Simulation summary

r²SCAN run on Ba2RuAlO6 (R-3m), neutral oxygen vacancy (V_O) (site 2 of 2), 40-atom cell, from the pure elements (remark: not the ground state) finished: formation energy E_f = 3.69 eV
r²SCAN run on La3FeAl3Si2 (P31m), neutral lanthanum vacancy (V_La), 27-atom cell, from the pure elements (remark: doubtful: the cells may be in different spin or electronic states, so their differences needn't come from the stated change) finished: formation energy E_f = 2.53 eV
r²SCAN run on Li13MgScZr6N14 (P3), neutral nitrogen vacancy (V_N), N-rich finished: formation energy E_f = 4.34 eV
LAK run on MgCd5S2Te4 (P1), neutral tellurium vacancy (V_Te) (site 2 of 4), 24-atom cell, from the pure elements (remark: doubtful: it includes the strain energy of another functional's geometry) finished: formation energy E_f = 1.57 eV
MACE-MPA-0 (machine-learned potential) run on Ti5TaAl6 (Cmmm), neutral titanium vacancy (V_Ti) (next to 8 Al, 1 Ta and 3 Ti), 36-atom cell, from the pure elements finished: formation energy E_f = 1.99 eV
rVV10 run on TiTe2 (P6_3mc), neutral hydrogen in an interstitial position (H_i), 24-atom cell, Te-rich finished: formation energy E_f = 0.82 eV
r²SCAN run on PbNiO3 (R3c), neutral oxygen vacancy (V_O), O-rich finished: formation energy E_f = 1.95 eV
r²SCAN run on Zr2Al4C5 (R-3m), neutral aluminum vacancy (V_Al), site 6c at 0 0 0.09, Al-rich finished: formation energy E_f = 3.20 eV
r²SCAN run on YAlGeO5 (Pbam), neutral germanium vacancy (V_Ge), Ge-rich finished: formation energy E_f = 10.17 eV
PBEsol run on Sc4BiAs2 (P21/m), neutral Sc vacancy (3-fold site), 28-atom cell, from the pure elements finished: formation energy E_f = 2.49 eV
LDA run on Zr4NiSn (P4/mcc), neutral nickel vacancy (V_Ni), 24-atom cell, from the pure elements (remark: doubtful: it includes the strain energy of another functional's geometry) finished: formation energy E_f = 2.09 eV
optB88-vdW run on Pb5SSe3Te (Cm), neutral selenium vacancy (V_Se) (site 2 of 3), 30-atom cell, from the pure elements (remark: doubtful: it includes the strain energy of another functional's geometry) finished: formation energy E_f = 2.16 eV
HSE06 run on Hf3Zr3Ti2N8 (Cm), neutral titanium vacancy (V_Ti) (site 2 of 2), 48-atom cell, from the pure elements (remark: doubtful: it includes the strain energy of another functional's geometry) finished: formation energy E_f = 2.19 eV
SevenNet-l3i5 (machine-learned potential) run on Au6Cu (P4/mmm), neutral C interstitial, 28-atom cell, Cu-rich finished: formation energy E_f = 3.40 eV
r²SCAN run on Bi2O(SO4)2 (P-1), neutral sulfur vacancy (V_S), site 2i at 0.34 0.08 0.58, S-rich finished: formation energy E_f = 7.93 eV
r²SCAN run on WAl4 (Cm), neutral aluminum vacancy (V_Al), site 4b at 0.47 0.25 0.92, Al-rich finished: formation energy E_f = 1.79 eV
HSE06 run on Ni5AgIn9 (P31m), neutral indium on the nickel site (In_Ni) (next to 8 In and 3 Ni), 30-atom cell, from the pure elements (remark: doubtful: it includes the strain energy of another functional's geometry) finished: formation energy E_f = 1.80 eV
r²SCAN run on Ta5NbIr4Pt2Al4Sb2 (Amm2), neutral platinum vacancy (V_Pt), Pt-rich finished: formation energy E_f = 2.08 eV
r²SCAN run on WMo7N4 (Pmm2), neutral Mo vacancy (site 4 of 7), 24-atom cell, from the pure elements finished: formation energy E_f = 1.14 eV